Calculated properties

According to r2SCAN+rVV10, from the optical spectrum, RbSn2Sb2 in R-3m has a plasma frequency of the conduction electrons of 2.26 eV.
According to r2SCAN, from the optical spectrum, YBi12O20 in I23 has a plasma frequency of the conduction electrons of 1.17 eV.